At the PET-OMAD-S (machine-learned potential) level, ordered Cd0.5Zn0.5PbAs2 (I-4, #82) shows a bulk modulus of 48 GPa.
At the r2SCAN level, Ni3PtAl4 (P4/mmm, #123) shows a bulk modulus of 183 GPa.
At the r²SCAN+rVV10 level, C14H11ErN2O11 (P-1) shows a bulk modulus of 30 GPa.
At the r2SCAN level, ZrPt12Sn3 (P4/mmm, #123) shows a bulk modulus of 224 GPa.
At the r²SCAN+rVV10 level, YBiMgSe4 (P2/m, #10) shows a bulk modulus of 51 GPa.
According to r2SCAN, Hf3GaC (Cmcm) has a bulk modulus of 157 GPa.
According to r2SCAN, Ni5Zn2Sb (I4/mmm) has a bulk modulus of 177 GPa.